Computed values

Within r2SCAN+rVV10, SrCuN [P42/mmc] is found to have a crystallographic density Dx of 5.34 g/cm^3, a formation energy ΔEcp relative to the most competing phases of 25 meV/atom, a cohesive energy of 4.18 eV atom⁻¹ and a D(EF) of 0.02 per eV per atom.

Within r2SCAN meta-GGA, AgNO3 [R3c, no. 161] is found to have a crystallographic density Dx of 4.49 g/cm^3, a formation energy ΔEcp relative to the most competing phases of -64 meV/atom and a cohesive energy of 3.53 eV atom⁻¹. Experiment gives AgNO3 (orthorhombic, Pbca) a density of 4.35 g/cm³.

LiPt2S3 (lithium platinum sulfide) [P6_3mc, no. 186] was studied in r2SCAN+rVV10, where its crystallographic density Dx equals 6.97 g/cm^3 and its cohesive energy equals 4.50 eV atom⁻¹.

KPt2Si2 (potassium platinum silicide) [I4/mmm, no. 139] was studied in r2SCAN meta-GGA, where its crystallographic density Dx equals 8.45 g/cm^3, its cohesive energy equals 4.84 eV atom⁻¹ and its D(EF) equals 0.41 per eV per atom.

Na6OSBr2 [Fm-3m, no. 225] was studied in r2SCAN meta-GGA, where its crystallographic density Dx equals 2.50 g/cm^3, its formation energy ΔEcp relative to the most competing phases equals 66 meV/atom and its cohesive energy equals 2.95 eV atom⁻¹.

Within r2SCAN meta-GGA, Ca3Sc2Zr3O12 (calcium scandium zirconium oxide) [Ia-3d, no. 230] is found to have a crystallographic density Dx of 4.04 g/cm^3 and a cohesive energy of 6.80 eV atom⁻¹.

WCoB [Pnma] was studied in r2SCAN meta-GGA, where its crystallographic density Dx equals 13.94 g/cm^3, its formation energy ΔEcp relative to the most competing phases equals -18 meV/atom, its cohesive energy equals 6.65 eV atom⁻¹ and its D(EF) equals 0.20 per eV per atom. In the lab, it shows a density of 13.69 g/cm³.

SrVN2 (strontium vanadium nitride) [P4/nmm, no. 129] was studied in r2SCAN meta-GGA, where its crystallographic density Dx equals 4.99 g/cm^3, its formation energy ΔEcp relative to the most competing phases equals 98 meV/atom and its cohesive energy equals 5.27 eV atom⁻¹.